formula & symmetry & theory & remark & result \\
\hline
Cu2CdSnTe2S2 & Fmm2 & r2SCANh & - & magnetic moment 0.00 μB/formula unit \\
RbRhO$_2$ & P6$_3$/mmc & PBE & - & net magnetic moment per formula unit 0.00 μB \\
MnGaNO & Pca2$_1$ & LDA+U & not the ground state & total magnetic moment 5.0 μB/formula unit \\
ScRhBi & F-43m & r2SCAN & - & magnetic moment 0.00 μB per formula unit \\
KLa2Te3 & P-3m1 & r2SCAN+rVV10 & - & magnetic moment per formula unit 0.00 μB \\
Sc$_2$Zr$_6$Ir & R$\bar{3}$ & r2SCAN & - & total spin moment 0.00 μB per formula unit \\
InTi$_6$O$_4$N$_4$ & P2$_1$/m & r2SCAN & - & total spin moment 0.00 μB per formula unit \\
Fe$_5$Ge$_3$B & P6$_3$/mcm & r2SCAN & - & magnetic moment 8.28 μB/formula unit \\
KLi(N3)2 & C2/c & r2SCAN & - & net moment 0.00 μB per formula unit \\
Sr$_2$Ti$_3$O$_8$ & C2/m & r2SCAN & - & net moment 0.00 μB/formula unit \\
Fe$_2$SeTe & Pmmn & PBE & another spin order may be lower & net moment 3.20 μB per formula unit \\
CrAu$_8$ & I4/mmm & PBEsol+SOC & - & total spin moment 4.30 μB/formula unit \\